Calculated properties

crystal; space group; theory; result
ZnIn₂TeS₃; P1; r²SCAN+rVV10; "band centre from the valence band top (filled shells, Te 5s) -10.48 eV; electrons per atom (filled shells, Te 5p) 4.4; band centre from the valence band top (filled shells, Te 5p) -1.95 eV; electrons per atom (filled shells, S 3p) 4.8; band centre from the valence band top (filled shells, S 3p) -2.70 eV"
Al₂SiTe; I4̄2d; r²SCAN+rVV10; band centre from the valence band top (filled shells, Te 5p) -3.34 eV
Rb2CaSnBr6; P21/c; r²SCAN+rVV10; band centre from the valence band top (filled shells, Br 4p) -1.92 eV